Calculated properties

Crystal & Space group & Case & Theory & Remark & Result \\
\hline
KErO2 & R-3m & interstitial H, in the growth that favours it most & r2SCAN with HSE06 band edges & - & formation energy with Fermi level at valence band top (charge +1) -1.34 eV; formation energy with Fermi level at valence band top (charge -1) 5.96 eV \\
Zn4Se3S & P-43m & N on S's site & HSE06 & - & transition level above valence band (0/-1) 0.12 eV; transition level below conduction band (0/-1) 2.46 eV \\
Fe2AlGe & Pm-3m & - & r²SCAN & - & density 7.31 g/cm³ \\
cubic PSr$_{4}$Ta & F-43m, #216 & - & r²SCAN & - & density 4.40 g/cm³; energy above competing phases 283 meV/atom; cohesive energy 3.34 eV/atom; states at Fermi level 0.34 per eV per atom \\
tetragonal AuTa$_{4}$ & I4/m, #87 & - & EAM (force field) & doubtful: it relaxed to a cell whose proportions differ from the given one's by over 8% & lowest optical phonon at the zone centre (negative if imaginary) 88.90 cm⁻¹ \\
orthorhombic As$_{2}$HfTe$_{2}$Ti & Imm2, #44 & - & r²SCAN & metallic, and in good metals electrons carry most of the heat & bulk over shear modulus 1.30; longitudinal sound speed 4.62 km/s; transverse sound speed 2.84 km/s; mean sound speed 3.14 km/s; Debye temperature 336 K; minimum lattice thermal conductivity 0.74 W/(m K) \\
hexagonal MoTe$_{2}$ & P-6m2, #187 & - & r2SCAN+rVV10 shifted to the HSE06 gap & - & computed onset above band gap 0.17 eV; onset of direct absorption at 10 per μm 1.51 eV; direct absorption at 589 nm 31 per μm; efficiency of an ideal solar cell 0.5 μm thick by direct absorption 28.3 % \\
orthorhombic Au$_{3}$Ti$_{2}$ & Cmcm, #63 & - & HSE06 & - & net magnetic moment 0.40 μB per atom \\
monoclinic C$_{5}$H$_{7}$Cl$_{4}$N$_{2}$Sb & P2$_{1}$/c, #14 & 121Sb Mössbauer parameters & r2SCAN+rVV10 & - & isomer shift against InSb (Sb) -7.49 mm/s; quadrupole coupling (Sb) 8.78 mm/s; field gradient Vzz (Sb) -20.0 ×10²¹ V/m²; field gradient's asymmetry (Sb) 0.27 \\
cubic GaLaO$_{3}$ & Pm-3m, #221 & electrons as charge carriers & HSE06+SOC & - & Seebeck coefficient at 300 K (doping 1e+18 per cm³) -460 μV/K; Seebeck coefficient at 300 K (doping 1e+19 per cm³) -266 μV/K; Seebeck coefficient at 300 K (doping 1e+20 per cm³) -99 μV/K; Seebeck coefficient at 300 K (doping 1e+21 per cm³) -17 μV/K \\
melt-quenched amorphous Ni$_{0.75}$B$_{0.25}$ & - & - & r²SCAN & a learned potential made the glass; this method failed its lab check & vibrational thermal conductivity at 300 K 0.96 W/(m K) \\
rhombohedral BiI$_{6}$InK$_{2}$ & R3, #146 & - & GGA-PBEsol & without LO-TO splitting & highest zone-center phonon frequency 107 cm⁻¹ \\
tetragonal Ge$_{2}$MnPt$_{7}$ & I4/mmm, #139 & - & r²SCAN & - & density of states within about 0.2 eV of the Fermi level 0.462 states/eV per atom; spin polarisation near the Fermi level -4.86 %; largest spin moment on one atom 4.236 μB \\
cubic CoPd$_{3}$Sc$_{4}$ & Im-3m, #229 & - & r²SCAN & - & formation energy -0.76 eV per atom \\
orthorhombic NiPtRu$_{2}$ & Pmm2, #25 & 99Ru Mössbauer parameters & r²SCAN & - & mean isomer shift against Ru metal -0.04 mm/s \\
Ar(100) on Cu$_{2}$WS$_{4}$(001) & - & - & r2SCAN+rVV10 & - & work of separation 0.159 J/m²; shortest distance across 3.86 Å; interface dipole -0.0838 eV \\